Simulation summary

LiGaH4 [I41/amd, tetragonal] / r2SCAN+rVV10 / magnetic moment per atom: 0.00 μB/atom
SnSeTe [P3m1, trigonal], 2D sheet, thickness 1 layer / PBE+D3(BJ) / energy of cleavage: 0.43 J m⁻²
Sr2LaVO6 [Cmc21] / HSE06 / computed minimum vertical gap between the valence and conduction bands: 4.18 eV
Sr2HfSnO6 [C2/m], at 3 GPa / HSE06@PBE / computed band-gap energy: 5.77 eV
HgI2 [Pna21] / r2SCAN+D4 with independent particles and r2SCAN+D4's gap, where absorption reaches 1 per μm / E(α = 1 μm⁻¹): 1.90 eV
TiO(OH)2 [Imm2, orthorhombic] / r2SCAN+rVV10 / ΔEf: -2.12 eV per atom
KTh2Se6 [Immm] / r2SCAN+rVV10, for the best-conducting or the mean polarisation / threshold energy for interband transitions to give ε″ = 1 (most conductive or averaged polarisation): 1.48 eV / lowest plasmon energy (best-conducting or mean polarization): 14.71 eV
AuSb8 [P-3m1, trigonal] / r2SCAN, for the best-conducting or the mean polarisation / lowest plasmon energy (best-conducting or mean polarization): 15.70 eV